Computed values

Q: What does r2SCAN+U give for LuTiO3 perovskite?
A: The shear modulus is 75.0 GPa, the Young's modulus is 199 GPa, the Poisson ratio is 0.33, the density is 7.97 g/cm³, the hydrostatic bulk modulus is 184 GPa and the universal anisotropy index is 0.30.

Q: What does r2SCAN give for Na3EuBi2S6 [#12] (remark: doubtful: the cells may be in different spin or electronic states, so their differences needn't come from the stated change)?
A: The highest zone-centre vibration of the computed cell is 249.1 cm⁻¹.

Task: estimate the r2SCAN+rVV10 result for Sb3TeI4Cl3 [#156].
Answer: exfoliation energy 10.9 meV/Å², exfoliation energy 60 meV/atom, layer step in vacuum level 0.54 eV and layer thickness between outermost nuclei 3.88 Å

Q: What does HSE06 give for AuBPAs [#25]?
A: The calculated band gap is 0.0 eV.

Q: What does r2SCAN+U+rVV10 give for SrCo2Br6 [#15]?
A: The field gradient Vzz (Sr) is -5.07 ×10²¹ V/m², the field gradient's asymmetry (Sr) is 0.08, the quadrupole coupling size (Sr) is 37.4 MHz, the highest NQR line (Sr) is 6.23 MHz, the field gradient Vzz (Co) is 2.99 ×10²¹ V/m² and the field gradient's asymmetry (Co) is 0.41.

Task: estimate the r2SCAN result for Y5As2O10Br [#12].
Answer: electrons per atom (filled shells, O 2p) 4.9, band centre from the valence band top (filled shells, O 2p) -2.92 eV, electrons per atom (filled shells, Br 4p) 5.4 and band centre from the valence band top (filled shells, Br 4p) -2.15 eV

Task: estimate the r2SCAN result for RhTaO4 [Cmmm].
Answer: electrons per atom (filled shells, Rh 4d) 7.2, band centre from the Fermi level (filled shells, Rh 4d) -2.81 eV, electrons per atom (filled shells, Ta 5d) 2.3, band centre from the Fermi level (filled shells, Ta 5d) -6.09 eV, electrons per atom (filled shells, O 2p) 4.9 and band centre from the Fermi level (filled shells, O 2p) -5.03 eV

Q: What does r2SCAN+rVV10 give for TiNiSb [#216]?
A: The largest atomic moment is 0.41 μB, the magnetisation is 0.00 T, the size of the spin polarisation at Fermi level is 0.00 % and the lead of parallel spins over the best other order is -7 meV per magnetic atom.

Q: What does r2SCAN give for yttrium pentaphosphide (YP5) [#11] (ε_[010] = -0.8%, uniaxial) (remark: without LO-TO splitting)?
A: The top optical phonon is 509 cm⁻¹.

Task: estimate the r2SCAN+rVV10 with HSE06 band edges result for tetragonal AgTaF6 (001) covered by tetragonal AuI (001).
Answer: valence offset (film less substrate) 1.82 eV and conduction offset (film less substrate) -1.27 eV

Task: estimate the BEEF-vdW against the same mixture result for NiPdP [P-62m] (compare: mixture).
Answer: energy in BEEF-vdW above the mixture of its competing phases 29 meV per atom

Q: What does r2SCAN give for Hf2Ni7 [#12]?
A: The field gradient Vzz (Hf) is 10.4 ×10²¹ V/m², the field gradient's asymmetry (Hf) is 0.16, the quadrupole coupling size (Hf) is 848 MHz and the highest NQR line (Hf) is 181 MHz.